Computed values

| Formula | Symmetry | Functional | Remark | Result |
|---|---|---|---|---|
| Ga₂AlP₃ | Imm2 | GFN1-xTB (tight binding) | - | cell volume V (Z = 2) 265.2 Å³ |
| Y2SnTe | I41/amd | r2SCAN+rVV10 | - | cell volume V 474.2 Å³; number of atoms in the cell 16 |
| NaAgTe | Cmme | MACE-MPA-0 (machine-learned potential) | doubtful: it relaxed to a cell whose proportions differ from the given one's by over 8% | cell volume V 407.6 Å³; number of formula units Z 4 |
| SrBi₂O₆ | P3̄1m | r2SCAN meta-GGA | - | cell volume V 144.4 Å³; number of atoms in the cell 9 |
| RhCo₅Ir₃ | Imm2 | GGA-PBEsol | doubtful | cell volume V 213.9 Å³; number of formula units Z 2 |
| Sn₄Pb | I4/m | PBEsol+D3(BJ) | - | cell volume V (Z = 2) 260.4 Å³; volume per atom 26.04 Å³ |
| Ga₂GeO | Fdd2 | SevenNet-l3i5 (machine-learned potential) | doubtful: it relaxed to a cell whose proportions differ from the given one's by over 8% | cell volume V 562.0 Å³; number of atoms in the cell 32; volume per atom 17.56 Å³ |
| Lu₂Hf₂O₇ pyrochlore | - | SCAN+rVV10 | - | cell volume V (Z = 8) 1092 Å³; volume per atom 12.40 Å³ |
| NiAg₃ | P4/mmm | GGA-PBEsol | - | cell volume V 60.00 Å³; number of atoms in the cell 4 |
| gamma-TiCu | P4/nmm | PET-OMAD-S (machine-learned potential) | - | cell volume V 55.27 Å³; number of atoms in the cell 4 |
| AlB2-type HfB2 | P6/mmm | PET-OMat-S (machine-learned potential) | - | cell volume V 29.86 Å³; number of formula units Z 1 |
| PbBe₂P₂ | P3̄m1 | PET-MAD-S 1.6 (machine-learned potential) | - | cell volume V (5 atoms) 85.49 Å³ |
| Y₂CoRh₂Ge | C2/m | r2SCAN meta-GGA | - | cell volume V 203.4 Å³; number of formula units Z 2 |
| BaVNiAsP | C2221 | r2SCAN meta-GGA | - | cell volume V (20 atoms) 407.7 Å³ |
| Li2AgBi | Fm-3m | PET-OMat-S (machine-learned potential) | - | cell volume V (Z = 4) 307.8 Å³ |
| Mo3C2 | R-3c | MACE-MPA-0 (machine-learned potential) | - | cell volume V (hexagonal axes, Z = 6) 348.8 Å³ |
| MnAl₃ | P4₂/mnm | GGA-PBEsol | - | cell volume V (Z = 4) 254.0 Å³ |
| Bi₂Mg₂Ti₂O₉ | Pbam | r2SCAN meta-GGA | - | cell volume V 417.6 Å³; number of formula units Z 2 |
| K2SO3 | P-3m1 | r2SCAN+rVV10 | - | cell volume V 207.7 Å³; number of atoms in the cell 12 |
| La₄Fe₃Sb₈ | P4̄m2 | GGA-PBE | - | cell volume V (Z = 1) 399.9 Å³; volume per atom 26.66 Å³ |
| Pd₅Au₇ | C2/m | r2SCAN meta-GGA | - | cell volume V 397.4 Å³; number of atoms in the cell 24 |
| Fe3Pt2Pd | P4/mmm | r2SCAN meta-GGA | - | cell volume V (6 atoms) 83.09 Å³ |
| NaAlWO₅ | Cc | GGA-PBEsol | - | cell volume V 401.0 Å³; number of formula units Z 4 |
| CrGeTe₂ | Pnnm | PET-OMat-S (machine-learned potential) | - | cell volume V 206.9 Å³; number of formula units Z 2; volume per atom 25.87 Å³ |